Simulation summary

r2SCAN with HSE06 band edges predicts that carbon incorporated on the oxygen sublattice in Nb$_2$O$_{15}$P$_4$ (P2$_1$, monoclinic) (Wyckoff position 2a (0.48, 0.77, 0.72)) (remark: further charges may be stable) has a ZPL (e⁻ capture at q = +2) of 2.99 eV, a Franck-Condon shift d$_{FC}$ for capture of an electron by a center of charge +2 of 1.18 eV, a mean energy of the phonons coupled to electron capture by a center of charge +2 of 90 meV, a lower bound on the Huang–Rhys factor S for electron capture in charge state +2 of 13.1 and an E$_{em}$ (radiative e⁻ capture, initial charge +2) of 1.81 eV. r2SCAN+rVV10 with HSE06 band edges predicts that a Sb$_2$Te (0001) contact to BaAl$_2$O$_4$ (0001) (remark: this method failed a lab check: a barrier's change between two metals on one substrate) has a barrier height Φ$_{Bn}$ of 3.22 eV and a barrier height Φ$_{Bp}$ of 2.42 eV. r2SCAN with HSE06 band edges gives gallium incorporated on the tin sublattice in AlO$_6$SbSn (P$\bar{3}$1c, trigonal) (remark: further charges may be stable) an unpaired electron number in the q = 0 state of 1 and an unpaired electron number in the q = -1 state of 0.00. r2SCAN meta-GGA gives BaMoO$_6$Se (P2$_1$/c, monoclinic) (at a temperature of 300 K) an a-axis lattice thermal conductivity of 0.78 W/m-K, a κ$_{lat}$ (b axis) of 1.3 W/m-K and a c-axis phonon thermal conductivity k$_{ph}$ of 1.1 W/m-K. LDA (VWN) gives AlMo (R-3m) a mean density of states in a window of roughly ±0.4 eV centred on E$_F$ of 0.688 states/eV per atom. HSE06+D3(BJ) predicts that As4Se2S3 (C2/c) has a computed bandgap energy of 1.39 eV. HSE06 hybrid DFT predicts that K4As3 (Cmcm) has a largest sphere-integrated As moment magnitude of 0.14 Bohr magnetons. r2SCAN+rVV10 shifted to the HSE06 gap predicts that CdCl$_6$SrTl$_2$ (R$\bar{3}$, rhombohedral) has a refractive index in the long-wavelength limit of 1.86, an electronic part of the relative permittivity (ε$_{el}$) of 3.44, an index of refraction at 589 nm of 1.90, a birefringence in the long-wavelength limit of 0.029, a birefringence at 589 nm of 0.031 and an Abbe number V$_d$ of 29. r2SCAN with HSE06 band edges predicts that the holmium self-interstitial in CuHoS$_2$ (Pnma, orthorhombic) (in the growth limit that most favours this defect) has a formation energy ΔE$_f$ with the Fermi level at the center of the bandgap of 3.42 eV. r2SCAN meta-GGA predicts that Sc4Hf4Zr (C2/m) has a Sc 3d projected DOS at the Fermi level (states/eV per Sc atom) of 0.82, a Hf 5d projected DOS at the Fermi level (states/eV per Hf atom) of 0.81 and a Zr 4d projected DOS at the Fermi level (states/eV per Zr atom) of 0.66. r2SCAN shifted to the HSE06 gap gives BaO$_4$Tm$_2$ (Pnma, orthorhombic) a refractive index in the long-wavelength limit of 1.94, an electronic part of the relative permittivity (ε$_{el}$) of 3.77, an index of refraction at 589 nm of 1.97, a birefringence in the long-wavelength limit of 0.021, a birefringence at 589 nm of 0.023 and an Abbe number V$_d$ of 45. r2SCAN meta-GGA predicts that β-AgO$_3$V (Cm, monoclinic) has a stiffness matrix element C$_{44}$ of 9.7 GPa, a stiffness matrix element C$_{55}$ of 32.0 GPa, a stiffness matrix element C$_{66}$ of 14.9 GPa, a stiffness matrix element C$_{15}$ of 7.6 GPa, a stiffness matrix element C$_{25}$ of 12.8 GPa and a stiffness matrix element C$_{35}$ of -3.4 GPa.